We ran r²SCAN on Cs2HgF4 (I4/mmm) and found that its phonon contribution to the Helmholtz free energy (T = 50 K) is 23 meV per atom, its phonon contribution to the Helmholtz free energy (T = 100 K) is 15 meV per atom, its phonon contribution to the Helmholtz free energy (T = 200 K) is -13 meV per atom, its phonon contribution to the Helmholtz free energy (T = 298 K) is -53 meV per atom, its phonon contribution to the Helmholtz free energy (T = 600 K) is -218 meV per atom and its phonon contribution to the Helmholtz free energy (T = 1000 K) is -496 meV per atom.

When KAg2FeV2O8 (P-3) is calculated with r2SCAN+U, the phonon contribution to the Helmholtz free energy (T = 50 K) is 60 meV per atom, the phonon contribution to the Helmholtz free energy (T = 100 K) is 57 meV per atom, the phonon contribution to the Helmholtz free energy (T = 200 K) is 43 meV per atom, the phonon contribution to the Helmholtz free energy (T = 298 K) is 21 meV per atom, the phonon contribution to the Helmholtz free energy (T = 600 K) is -85 meV per atom and the phonon contribution to the Helmholtz free energy (T = 1000 K) is -280 meV per atom.

When Ge(PO4)F (Pnma) is calculated with r²SCAN, the phonon contribution to the Helmholtz free energy (T = 50 K) is 93 meV per atom, the phonon contribution to the Helmholtz free energy (T = 100 K) is 92 meV per atom, the phonon contribution to the Helmholtz free energy (T = 200 K) is 86 meV per atom, the phonon contribution to the Helmholtz free energy (T = 298 K) is 73 meV per atom, the phonon contribution to the Helmholtz free energy (T = 600 K) is 5 meV per atom and the phonon contribution to the Helmholtz free energy (T = 1000 K) is -137 meV per atom.

When Mg3HgSe4 (P-43m) is calculated with r2SCAN+rVV10, the phonon contribution to the Helmholtz free energy (T = 50 K) is 30 meV per atom, the phonon contribution to the Helmholtz free energy (T = 100 K) is 25 meV per atom, the phonon contribution to the Helmholtz free energy (T = 200 K) is 2 meV per atom, the phonon contribution to the Helmholtz free energy (T = 298 K) is -31 meV per atom, the phonon contribution to the Helmholtz free energy (T = 600 K) is -174 meV per atom and the phonon contribution to the Helmholtz free energy (T = 1000 K) is -424 meV per atom.